{"formula": "InAlN2", "sg": "Pna21", "xc": "HSE06", "HSE06 Fermi surface complexity factor for electrons": 1, "HSE06 electron effective mass along the lightest direction [m₀]": 0.23, "effective mass m* of electrons along the axis of largest mass from the HSE06 hybrid functional [m₀]": 0.26, "smallest HSE06-calculated vertical energy difference between the electron band and the next band near the CB edge [eV]": 2.62, "assured Fermi surface complexity factor for electrons from HSE06": 1, "assured conduction-band density of states effective mass at the HSE06 level [m₀]": 0.23}